Computed values

r2SCAN gives scandium monotelluride (P63/mmc) (evaluated at temperature T = 600 K) a median MFP of heat-carrying phonons of 12 nm, a median speed of heat-carrying phonons of 2.2 km s⁻¹ and a median phonon lifetime (heat-carrying modes) of 4.5 ps.
HSE06 predicts that a defect pair of oxygen-site carbon and zirconium-site hafnium in monoclinic zirconium dioxide (remark: C_O–Hf_Zr(+6) may not be converged) has a metastable E(6+/5+) - E_VBM of 3.07 eV and a metastable E_CBM - E(6+/5+) of 2.14 eV.
r2SCAN gives MnAuZn4 intermetallic (P6/mmm) a magnitude of CQ(Zn) of 9.87 MHz and a highest-frequency Zn NQR line of 2.96 MHz.
r2SCAN gives Ir6ZnGa5 (Immm) a cell volume per atom of 13.7 Å³/atom.
SCAN gives Zr3GeO8 (P-43m) (remark: doubtful: it includes the strain energy of another functional's geometry) a mixing energy relative to GeO2 and ZrO2 in the Pbcn structure of -49.80 meV atom⁻¹.
r2SCAN+rVV10 predicts that C13H15N3O2 (P-1) has a G of 6.5 GPa, an E of 17.1 GPa, a Poisson's ratio of 0.31, a density of 1.44 g/cm^3, a bulk modulus under hydrostatic loading of 13.2 GPa and a universal anisotropy index A^U of 5.5.
r2SCAN with HSE06 band edges gives a sodium monovacancy in Na2LuMoO8P (Ibca) a ZPL position for electron capture by a center of charge 0 of 4.31 eV, a dFC (electron capture, initial charge state 0) of 1.47 eV, a mean phonon energy Eph for capture of an electron by the 0 charge state of 78 meV, a lower limit on the Huang–Rhys factor for electron capture by a center of charge 0 of 18.8, a classical electron capture barrier ΔEb (initial charge 0) of 1.38 eV and a PL band maximum ħω_max for radiative capture of a CBM electron in charge state 0 of 2.84 eV.
r2SCAN with spin–orbit coupling gives electrons in Lu2Ti2O7 (C2/m) (remark: The electrons are so heavy that they may hop rather than move in bands, which the calculation assumes) a peak τ-scaled power factor σS²/τ at room temperature of 11 ×10¹⁰ W/(m K² s), a peak τ-scaled power factor σS²/τ at 600 K of 11 ×10¹⁰ W/(m K² s) and a peak τ-scaled power factor σS²/τ at 900 K of 9.8 ×10¹⁰ W/(m K² s).
GW (G0W0@HSE06) gives Al2SeSCl2 (Pm) (uniaxially strained by -1.2% along [010]) a computed VBM–CBM gap of 5.98 eV.
r2SCAN gives NbCrPt2 intermetallic (P4/mmm) a λ_dip (reflectance) of 720 nm and a R at the reflectance dip of 53 %.
r2SCAN predicts that Ca2Si9B36C (Cm) has an incompressibility of 165 GPa.
r2SCAN gives Ca4LiB3N6 (Im-3m) a n(B 2p) per atom summed over filled states of 1.6, a boron 2p band centre (filled states only, valence band top at zero) of -3.40 eV, a n(N 2p) per atom summed over filled states of 4.4 and a nitrogen 2p band centre (filled states only, valence band top at zero) of -2.44 eV.
r2SCAN gives Mn6Ge2N (P-4m2) (remark: metallic, and in good metals electrons carry most of the heat) a Debye temperature (ΘD) of 401 K and a κph,min of 1.0 W/(m K).
HSE06 with spin–orbit coupling predicts that CB electrons in barium calcium magnesium arsenide BaCaMgAs2 (Cmc21) has a thermopower S with 1e+18 carriers/cm³ at 900 K of -548 μV K⁻¹, a thermopower S with 1e+19 carriers/cm³ at 900 K of -353 μV K⁻¹, a thermopower S with 1e+20 carriers/cm³ at 900 K of -178 μV K⁻¹ and a thermopower S with 1e+21 carriers/cm³ at 900 K of -84 μV K⁻¹.
r2SCAN+U gives the radium manganese fluoride RaMnF5 (P212121) an average Bader charge of Ra of 1.80 e, an average Bader charge of Mn of 2.03 e and an average Bader charge of F of -0.76 e.
r2SCAN+U and HSE06 predicts that CaNi2(AsO4)2 (R-3) (remark: has imaginary modes) has an optical permittivity ε_opt of 3.48, a real part of the refractive index of 1.87, an optical anisotropy Δn of 0.044, a R (below Eg) of 0.091, an electronic polarizability of 16.2 Å³ per formula unit and a highest longitudinal-optic (LO) polar mode frequency of 940 cm-1.